With r2SCAN, we obtain for Ga8Au2Rh in No. 12 an intraband plasma frequency of 5.70 eV, a square root of the mean-square Fermi velocity of 8.41 ×10⁵ m/s, a resistivity–mean free path product (ρλ) of 13.5 ×10⁻¹⁶ Ω m², a minimum plasma frequency of 5.40 eV, a maximum Drude plasma frequency of 6.00 eV and a resistivity–mean free path product along the best axis of 12.5 ×10⁻¹⁶ Ω m².
With r2SCAN, we obtain for Ba3LaAl8 in R3m an intraband plasma frequency of 4.05 eV, a square root of the mean-square Fermi velocity of 6.34 ×10⁵ m/s, a resistivity–mean free path product (ρλ) of 19.9 ×10⁻¹⁶ Ω m², a minimum plasma frequency of 3.69 eV, a maximum Drude plasma frequency of 4.22 eV and a resistivity–mean free path product along the best axis of 18.4 ×10⁻¹⁶ Ω m².
With r2SCAN, we obtain for GaAu6Ba2 in No. 164 an intraband plasma frequency of 4.38 eV, a square root of the mean-square Fermi velocity of 7.22 ×10⁵ m/s, a resistivity–mean free path product (ρλ) of 20.0 ×10⁻¹⁶ Ω m², a minimum plasma frequency of 3.91 eV, a maximum Drude plasma frequency of 4.60 eV and a resistivity–mean free path product along the best axis of 18.9 ×10⁻¹⁶ Ω m².
Calculations on Ga4Cu4Sr3 in No. 217 with r2SCAN yield an intraband plasma frequency of 3.86 eV, a square root of the mean-square Fermi velocity of 4.79 ×10⁵ m/s and a resistivity–mean free path product (ρλ) of 16.4 ×10⁻¹⁶ Ω m².
Calculations on Bi12Rh4Ba in No. 204 with r2SCAN+rVV10 yield an intraband plasma frequency of 2.17 eV, a square root of the mean-square Fermi velocity of 2.92 ×10⁵ m/s and a resistivity–mean free path product (ρλ) of 34.3 ×10⁻¹⁶ Ω m².
Calculations on iron monoaluminide in No. 166 with r2SCAN yield an intraband plasma frequency of 3.24 eV, a square root of the mean-square Fermi velocity of 2.91 ×10⁵ m/s, a resistivity–mean free path product (ρλ) of 22.8 ×10⁻¹⁶ Ω m², a minimum plasma frequency of 3.24 eV, a maximum Drude plasma frequency of 3.25 eV and a resistivity–mean free path product along the best axis of 19.8 ×10⁻¹⁶ Ω m².
Calculations on Ga2PdBa2 in No. 12 with r2SCAN yield an intraband plasma frequency of 2.93 eV, a square root of the mean-square Fermi velocity of 3.69 ×10⁵ m/s, a resistivity–mean free path product (ρλ) of 22.8 ×10⁻¹⁶ Ω m², a minimum plasma frequency of 1.83 eV, a maximum Drude plasma frequency of 3.99 eV and a resistivity–mean free path product along the best axis of 12.7 ×10⁻¹⁶ Ω m².
With r2SCAN, we obtain for Cu6ZnGa2 in C2/m an intraband plasma frequency of 8.56 eV, a square root of the mean-square Fermi velocity of 11.6 ×10⁵ m/s, a resistivity–mean free path product (ρλ) of 7.94 ×10⁻¹⁶ Ω m², a minimum plasma frequency of 8.29 eV, a maximum Drude plasma frequency of 8.97 eV and a resistivity–mean free path product along the best axis of 7.26 ×10⁻¹⁶ Ω m².
Calculations on SnGa2Y2 in No. 65 with r2SCAN yield an intraband plasma frequency of 3.43 eV, a square root of the mean-square Fermi velocity of 4.75 ×10⁵ m/s, a resistivity–mean free path product (ρλ) of 21.9 ×10⁻¹⁶ Ω m², a minimum plasma frequency of 3.10 eV, a maximum Drude plasma frequency of 3.60 eV and a resistivity–mean free path product along the best axis of 19.8 ×10⁻¹⁶ Ω m².
Calculations on Al2Rh3La5 in No. 199 with r2SCAN yield an intraband plasma frequency of 1.72 eV, a square root of the mean-square Fermi velocity of 1.71 ×10⁵ m/s, a resistivity–mean free path product (ρλ) of 31.1 ×10⁻¹⁶ Ω m² and a degree of spin polarization of the current of 10 %.
With r2SCAN, we obtain for HfPdAl2 in Cmcm an intraband plasma frequency of 4.05 eV, a square root of the mean-square Fermi velocity of 5.75 ×10⁵ m/s, a resistivity–mean free path product (ρλ) of 18.1 ×10⁻¹⁶ Ω m², a minimum plasma frequency of 3.79 eV, a maximum Drude plasma frequency of 4.40 eV and a resistivity–mean free path product along the best axis of 15.2 ×10⁻¹⁶ Ω m².
With r2SCAN, we obtain for Al7Cu16Tm6 in No. 225 an intraband plasma frequency of 2.38 eV, a square root of the mean-square Fermi velocity of 2.83 ×10⁵ m/s and a resistivity–mean free path product (ρλ) of 27.3 ×10⁻¹⁶ Ω m².